First-principles data

monoclinic AgAuPd2Sn4 (P2/m), neutral point defect Vac_Pd (next to 2 Ag and 6 Sn), 32-site supercell, all Δμ = 0 relative to the elemental phases / r2SCAN / E_f: 1.49 eV
triclinic C24H24N6O8S2Zn (P-1) / r2SCAN+rVV10 / S quadrupolar coupling magnitude: 4.03 MHz / highest pure quadrupole resonance frequency of sulfur: 2.16 MHz